DFT results

According to HSE06 hybrid DFT, K3Ag2VCl9 [P-3m1] has a computed gap of one spin of 2.34 eV. At the HSE06 hybrid DFT level, AgAsS2 [R-3] shows an electronic permittivity of 7.02, a refractive index of 2.65, a birefringence of 0.434, a reflectance below the gap of 0.204 and an electronic polarisability of 14.1 Å³ per formula unit. Measurements on it find a refractive index of 2.6 (trechmannite, at 671 nm, lithium light) and a size of the birefringence of 0.05 (trechmannite, at 589 nm). According to r²SCAN+D3(BJ), MoCl6 [P-31m] (at 0.5 GPa) (remark: doubtful) has a hole mass (harmonic mean over directions) of 1.724 m_e. At the r²SCAN+rVV10 level, Al₈BC₅ [#166] shows an energy of formation of -0.2 eV per atom. At the r2SCAN meta-GGA level, Mg₄Ag₂In₅ [#10] shows a field gradient Vzz (Ag) of 5.19 ×10²¹ V/m² and a field gradient's asymmetry (Ag) of 0.58. According to r2SCAN meta-GGA, Ir [Fm-3m] has a density of 21.94 g/cm³, an energy above competing phases of 77 meV/atom, a cohesive energy of 7.05 eV/atom and a states at Fermi level of 0.92 per eV per atom. Experimentally, Ir (fcc, Fm-3m) has a density of 22.65 g/cm³ (0 K) and a cohesive energy of 165 kcal/mol (latent heat of sublimation). According to r2SCAN meta-GGA, Sr2LaAu [P4mm] has a computed band gap with spin-orbit coupling of 0.00 eV. According to r2SCAN meta-GGA, SrAg2GaF8 [P2/m] has a net moment of 0.1 μB per atom. According to r2SCAN meta-GGA, GdPd2Ag [P4/mmm] has a density of 10.91 g/cm³, an energy above competing phases of 33 meV/atom, a cohesive energy of 4.41 eV/atom and a states at Fermi level of 0.34 per eV per atom. At the r2SCAN meta-GGA level, Li₂AlBS₄ [#82] shows an energy of formation of -1.2 eV per atom. According to r2SCAN meta-GGA, ε-vanadium oxyphosphate [#9] (at 600 K) has a frequency below which heat is carried (50%) of 76 cm-1 and a frequency below which heat is carried (90%) of 379 cm-1. At the r2SCAN meta-GGA level, Ca₅Pt₄Ag [#123] shows a shear modulus of 31.4 GPa, a Young's modulus of 81.6 GPa, a Poisson ratio of 0.30, a density of 8.36 g/cm³, a hydrostatic bulk modulus of 67.1 GPa and a universal anisotropy index of 0.07. According to r²SCAN shifted to the HSE06 gap, La₃Al₅O₁₂ [#230] has an onset of direct absorption at 10 per μm of 7.21 eV, a direct absorption at 589 nm of 0.00 per μm and an efficiency of an ideal solar cell 0.5 μm thick by direct absorption of 0.0 %. At the r²SCAN shifted to the HSE06 gap level, Ba₂SrRhO₆ [#12] shows a refractive index at long wavelengths of 2.57, an electronic permittivity of 6.61, a refractive index at 589 nm of 3.07, a birefringence at long wavelengths of 0.033, a birefringence at 589 nm of 0.239 and an onset of direct absorption at 1 per μm of 1.74 eV. At the r2SCAN meta-GGA level, MgTiCo₄ [#216] shows a permittivity at 633 nm (ε1) of -6.5 and a permittivity at 633 nm (ε2) of 22. At the r2SCAN meta-GGA level, Yb₅Au₃ [#140] shows an interband ε2 (0.5 eV) of 80, an interband ε2 (0.75 eV) of 53, an interband ε2 (1 eV) of 42, an interband ε2 (1.25 eV) of 33, an interband ε2 (1.5 eV) of 26 and an interband ε2 (2 eV) of 16. At the HSE06 hybrid DFT level, V₃MoO₆ [#146] shows a largest atomic moment of 1.54 μB, a magnetisation of 0.00 T and a lead of parallel spins over the best other order of -100 meV per magnetic atom. At the DD-RSH-CAM level, O vacancy in HfV2O7 [Pa-3] (site 24d at 0.06 0.7 0.41) (remark: further charges may be stable) shows a transition level above valence band (+2/+1) of 3.13 eV, a transition level below conduction band (+2/+1) of 2.95 eV, a transition level above valence band (+1/0) of 5.56 eV and a transition level below conduction band (+1/0) of 0.52 eV. According to r²SCAN shifted to the HSE06 gap, KNbMoO₆ [#143] has a refractive index at 589 nm (across c) of 2.16 and a refractive index at 589 nm (along c) of 1.85. According to r2SCAN meta-GGA, ordered Hf₀.₅Zr₀.₅N [#166] has a spin polarisation of the current, negative for the minority spin of 0.00 %, a lowest plasma frequency of any direction of 7.08 eV, a highest plasma frequency of any direction of 8.14 eV, a resistivity times mean free path of 7.9 10⁻¹⁶ Ω m², a resistivity times mean free path, along the best axis of 7.5 10⁻¹⁶ Ω m² and a resistivity times mean free path, along the worst axis of 9.1 10⁻¹⁶ Ω m². At the r2SCAN meta-GGA level, the (110) face of Y₁₂Ni₆Pb [#204] (top layer a half-occupied layer of Pb, then YNi) shows an outer atoms move out from slab middle (Pb) of -0.28 Å. According to r²SCAN+rVV10, K2PbZrS4 [P2/m] has a mean electron mass of 0.77 electron masses. At the HSE06+SOC level, free carriers (electrons) in Bi₂P₄O₁₃ [#15] shows a highest power factor over relaxation time (300 K) of 10 ×10¹⁰ W/(m K² s), a highest power factor over relaxation time (600 K) of 12 ×10¹⁰ W/(m K² s) and a highest power factor over relaxation time (900 K) of 14 ×10¹⁰ W/(m K² s). According to EAM (force field), Zr₄Co [#72] has a bulk modulus of 111 GPa.